DFT results

Within DFT (r2SCAN), Rb2TaF7 (space group Pmmn) is found to have a total magnetic moment of 0.00 μB per formula unit.